DFT results

[rMS-RPBEl] iridium aluminum oxide (IrAl2O6) (P4_2/mnm, #136): DOS near EF (about ±0.4 eV) = 0.398 states/eV per atom
[LDA] lead cadmium iodide (PbCdI4) (C2/m, #12), nanosheet, 1 monolayer: calculated energy band gap = 2.18 eV
[HSE06] Sc3WRu4 (P4/mmm): lowest q = 0 optical phonon frequency ν_opt (minus sign if imaginary) = 69.84 1/cm
[r2SCAN+U] double perovskite Ca2FeWO6: V/N = 11.8 Å³ per atom
[r2SCAN + SOC] SrCaAs2O7 (P-1), electrons: Seebeck coefficient (1e+18 cm⁻³ doping, 600 K) = -492 uV/K, Seebeck coefficient (1e+19 cm⁻³ doping, 600 K) = -297 uV/K, Seebeck coefficient (1e+20 cm⁻³ doping, 600 K) = -124 uV/K
[r2SCAN] RbAl(SeO3)(SeO4) (R-3m): me* in the ab plane = 0.44 mₑ
[PBEsol] SrAu2GeS4 (I222, #23): b-axis lattice constant = 7.517 Å, density = 6.096 g/cm³, avg. NN distance rNN = 2.364 Å
[r2SCAN] LuAu2In2 (I4/mmm) (remark: doubtful): DOS near EF (about ±0.2 eV) = 0.421 states/eV per atom